Compound & Space group & Theory & Result \\
\hline
RhZr$_6$Br$_{15}$ & Im$\bar{3}$m, no. 229 & r²SCAN+rVV10 shifted to the HSE06 gap & long-wavelength index of refraction 2.55; ε$_{inf}$ 6.48; index of refraction at 589 nm 2.86; photon energy at which the direct absorption coefficient reaches 1 μm⁻¹ 1.57 eV; calculated excess of the optical onset over the energy gap 0.01 eV; photon energy at which the direct absorption coefficient reaches 10 μm⁻¹ 1.97 eV \\
RbKSiTeS2 & C2/m & r²SCAN+rVV10 shifted to the HSE06 gap & long-wavelength index of refraction 1.99; ε$_{inf}$ 3.96; index of refraction at 589 nm 2.07; Δn(λ → ∞) 0.197; birefringence at 589 nm 0.248; V$_d$ 17 \\
Fr$_2$PdCl$_5$ & P4/mmm, no. 123 & r²SCAN+rVV10 shifted to the HSE06 gap & long-wavelength index of refraction 2.88; ε$_{inf}$ 8.28; Δn(λ → ∞) 2.367; birefringence at 589 nm 1.393; photon energy at which the direct absorption coefficient reaches 1 μm⁻¹ 1.60 eV; calculated excess of the optical onset over the energy gap 0.02 eV \\
RbHPO$_3$F & P2$_1$/c, no. 14 & r²SCAN shifted to the HSE06 gap & long-wavelength index of refraction 1.47; ε$_{inf}$ 2.16; index of refraction at 589 nm 1.48; Δn(λ → ∞) 0.026; birefringence at 589 nm 0.026; V$_d$ 89 \\
BaCaMn$_2$O$_5$ & P4/mmm, no. 123 & r²SCAN+U shifted to the HSE06 gap & long-wavelength index of refraction 2.17; ε$_{inf}$ 4.69; index of refraction at 589 nm 2.26; Δn(λ → ∞) 0.158; birefringence at 589 nm 0.191; V$_d$ 16 \\
SrMoON$_2$ & P1, no. 1 & r²SCAN shifted to the HSE06 gap & long-wavelength index of refraction 2.87; ε$_{inf}$ 8.25; index of refraction at 589 nm 3.26; Δn(λ → ∞) 0.312; birefringence at 589 nm 0.622; photon energy at which the direct absorption coefficient reaches 1 μm⁻¹ 1.88 eV \\
FrGaHP3O10 & C2 & r²SCAN shifted to the HSE06 gap & long-wavelength index of refraction 1.57; ε$_{inf}$ 2.47; index of refraction at 589 nm 1.58; Δn(λ → ∞) 0.025; birefringence at 589 nm 0.026; V$_d$ 82 \\
CaNiP2O7 & P21/c & r²SCAN+U shifted to the HSE06 gap & long-wavelength index of refraction 1.68; ε$_{inf}$ 2.82; index of refraction at 589 nm 1.69; Δn(λ → ∞) 0.025; birefringence at 589 nm 0.026; V$_d$ 69 \\
RbLi2Cd2F7 & I4/mmm, #139 & r²SCAN shifted to the HSE06 gap & long-wavelength index of refraction 1.48; ε$_{inf}$ 2.18; index of refraction at 589 nm 1.49; Δn(λ → ∞) 0.000; birefringence at 589 nm 0.000; V$_d$ 77 \\
BiAsO$_3$ & P2$_1$/m, no. 11 & r²SCAN+rVV10 shifted to the HSE06 gap & long-wavelength index of refraction 2.19; ε$_{inf}$ 4.79; index of refraction at 589 nm 2.28; Δn(λ → ∞) 0.108; birefringence at 589 nm 0.131; V$_d$ 18 \\
K3Ho2ScO6 & C2/m & r²SCAN shifted to the HSE06 gap & long-wavelength index of refraction 1.82; ε$_{inf}$ 3.30; index of refraction at 589 nm 1.85; Δn(λ → ∞) 0.073; birefringence at 589 nm 0.079; V$_d$ 42 \\
C$_{14}$H$_{11}$ClN$_4$O$_2$S & P$\bar{1}$, no. 2 & r²SCAN+rVV10 shifted to the HSE06 gap & long-wavelength index of refraction 1.88; ε$_{inf}$ 3.53; index of refraction at 589 nm 1.96; Δn(λ → ∞) 0.172; birefringence at 589 nm 0.216; V$_d$ 13 \\
CsLa(SeO$_3$)$_2$ & C2/c, no. 15 & r²SCAN shifted to the HSE06 gap & long-wavelength index of refraction 1.80; ε$_{inf}$ 3.24; index of refraction at 589 nm 1.83; Δn(λ → ∞) 0.102; birefringence at 589 nm 0.110; V$_d$ 39 \\
K$_2$MgCuH$_5$ & Cmc2$_1$, no. 36 & r²SCAN shifted to the HSE06 gap & long-wavelength index of refraction 1.84; ε$_{inf}$ 3.40; index of refraction at 589 nm 1.92; Δn(λ → ∞) 0.149; birefringence at 589 nm 0.199; V$_d$ 14 \\
La$_2$PdO$_2$ & I4/mmm, no. 139 & r²SCAN shifted to the HSE06 gap & long-wavelength index of refraction 4.05; ε$_{inf}$ 16.4; index of refraction at 589 nm 2.47; Δn(λ → ∞) 1.514; birefringence at 589 nm 2.035; photon energy at which the direct absorption coefficient reaches 1 μm⁻¹ 0.47 eV \\
RbFeF$_4$ & P4/mmm, no. 123 & r²SCAN+U shifted to the HSE06 gap & long-wavelength index of refraction 1.50; ε$_{inf}$ 2.25; index of refraction at 589 nm 1.52; Δn(λ → ∞) 0.022; birefringence at 589 nm 0.025; V$_d$ 43 \\